DFT results

MgSbSe2Br (space group C2/m) by HSE06 hybrid DFT -> unit-cell volume (Z = 4) 537.6 Å³
Cu3Sn (space group P-3m1, #164) by r2SCAN+rVV10 -> cell volume 260.0 Å³, number of atoms in the cell 16
Hg2ZnO3 (space group Pc, #7) by r2SCAN+rVV10 -> unit cell volume 1028 Å³, number of atoms in the cell 72, volume per atom 14.28 Å³
InAl5As3P3 (space group P3m1) by GFN1-xTB (tight binding) -> unit cell volume 268.2 Å³, number of atoms in the cell 12
CuTi8Sn7F48 (space group P4/m) by r2SCAN meta-GGA -> unit cell volume (Z = 2) 2269 Å³, volume per atom 17.73 Å³
NaAlV3O8 (space group R-3m) by r2SCAN+U -> volume of the unit cell (hexagonal axes, 39 atoms) 424.3 Å³
SrCaCdTeO6 (space group Cm) by GGA-PBEsol -> unit cell volume 266.4 Å³, number of formula units Z 2
PAsO4 (space group Pnma, #62) by rev-vdW-DF2 -> unit cell volume 300.6 Å³, number of formula units Z 4, volume per atom 12.52 Å³
InSbO4 (space group Cmmm) by DFT-LDA -> unit cell volume 148.8 Å³, number of atoms in the cell 12
AuAlTe2 (space group I-42d, #122) by revM06 -> cell volume 479.7 Å³, number of formula units Z 4, volume per atom 29.98 Å³
InGaAl2P4 (space group P-42m, #111) by GFN1-xTB (tight binding) -> unit cell volume 181.5 Å³, number of formula units Z 1, volume per atom 22.68 Å³
Co2Si3Ge (space group Pn-3m, #224) by r2SCAN meta-GGA -> unit cell volume 155.5 Å³, number of formula units Z 2
K2CaPbBr6 (space group Fm-3m) by GGA-PBEsol -> volume of the unit cell (40 atoms) 1515 Å³, volume per atom 37.87 Å³
MgTi2O5 (space group Pmmn) by GGA-PBE -> unit cell volume (Z = 2) 200.3 Å³, volume per atom 12.52 Å³
HfZrPd4Ga2 (space group P-6m2) by r2SCAN meta-GGA -> conventional cell volume (8 atoms) 135.4 Å³
CuCoP2O7 (space group C2, #5) by SevenNet-0 (machine-learned potential) -> unit-cell volume 245.5 Å³, number of atoms in the cell 22